crystal	space group	method	result
Al$_4$As$_2$GeSe	I$\bar{4}$	DFT (r2SCAN)	volume of the unit cell (16 atoms) 372.6 Å³
Sb$_2$SeY$_3$	P$\bar{3}$m1	SCAN	volume of the unit cell 166.0 Å³; number of formula units Z 1